Simulation summary

## In₄PAsSb₂ (space group Pmm2)
PET-OMat-S (machine-learned potential) results
lowest optical phonon at the zone centre (negative if imaginary): 33.99 cm⁻¹